First-principles data

At the r2SCAN with HSE06 band edges level, Co replacing Sc in hexagonal delafossite copper scandium oxide shows a number of unpaired electrons (q = 0) of 0.00, a number of unpaired electrons (q = -1) of 3 and a number of unpaired electrons (q = -2) of 2.